Simulation summary

Compound, Symmetry, Method, Net moment [μB per formula unit]
ZrTi15Sn8O48, C2, r2SCANh, 0.00
Nb4BAs3, P-6m2, r2SCAN, 0.00